With r2SCAN, we obtain for Ga7N2P4As in R3m, rhombohedral a unit cell volume (hexagonal axes, 42 atoms) of 754.9 Å³. With SG4, we obtain for Ca6SSe3Te2 in C2/m, monoclinic a unit cell volume of 642.6 Å³, a number of formula units Z of 2 and a volume per atom of 26.77 Å³. With PET-MAD-S 1.6 (machine-learned potential), we obtain for La2AlGa in C2 a unit cell volume of 225.3 Å³, a number of atoms in the cell of 8 and a volume per atom of 28.16 Å³. With r2SCAN+U, we obtain for TiOF in Pna21, orthorhombic a unit cell volume (Z = 4) of 136.8 Å³. With HSE06+D3, we obtain for HI in Pnma, orthorhombic a unit cell volume (Z = 4) of 258.0 Å³. With r2SCAN, we obtain for BaCa2Ga2Ge2 in Immm a unit cell volume (Z = 2) of 369.2 Å³. Calculations on V2Mo2Os in R-3m, rhombohedral with r2SCAN yield a unit cell volume (hexagonal axes, 15 atoms) of 213.5 Å³. With r2SCAN, we obtain for ZrCoGa in P-62m, hexagonal a unit cell volume (9 atoms) of 139.4 Å³. With r2SCAN+D3(BJ), we obtain for BaSrPt in P3m1, trigonal a unit cell volume (3 atoms) of 123.9 Å³. Calculations on TaNbSi in P3m1 with r2SCAN yield a unit cell volume of 52.86 Å³ and a number of formula units Z of 1. Calculations on Ta2NbN3 in P-62m, hexagonal with PET-MAD-S 1.6 (machine-learned potential) yield a unit cell volume of 68.53 Å³ and a number of atoms in the cell of 6. With r2SCAN, we obtain for Pt2CuAl in P4/mmm, tetragonal a unit cell volume (4 atoms) of 55.00 Å³. With HSE06, we obtain for Z-phase TaCrN in P4/nmm a unit cell volume (6 atoms) of 65.32 Å³. Calculations on IrCoSi2 in P21, monoclinic with PBEsol yield a unit cell volume (8 atoms) of 95.97 Å³. With r2SCAN, we obtain for CsHgBeF6 in C2 a unit cell volume of 318.4 Å³ and a number of atoms in the cell of 18. With HSEsol, we obtain for AgPbCl3 in Pm a unit cell volume (Z = 1) of 158.3 Å³. Calculations on RbSrCO3F in P-6m2, hexagonal with r2SCAN yield a unit cell volume (Z = 1) of 116.6 Å³ and a volume per atom of 16.66 Å³. With r2SCAN, we obtain for Fe2Cu3 in I4/mmm, tetragonal a unit cell volume of 117.3 Å³, a number of formula units Z of 2 and a volume per atom of 11.73 Å³. With PBEsol, we obtain for Ge2ZrTiO6 in Fm-3m, cubic a unit cell volume (40 atoms) of 497.6 Å³. Calculations on α-GeSe with rev-vdW-DF2 yield a unit cell volume of 188.9 Å³ and a number of formula units Z of 4. Calculations on Rb2Fe3ZrF12 in C2/m, monoclinic with PBE+U yield a unit cell volume of 648.4 Å³ and a number of atoms in the cell of 36. Calculations on CuCdHgAs2O8 in P1 with HSE06 yield a unit cell volume (13 atoms) of 184.6 Å³ and a volume per atom of 14.20 Å³. With PBE, we obtain for D023 HfAl3 a unit cell volume of 275.0 Å³ and a number of formula units Z of 4. Calculations on Cs4Au2PAs in Amm2, orthorhombic with optB88-vdW yield a unit cell volume (16 atoms) of 584.8 Å³ and a volume per atom of 36.55 Å³.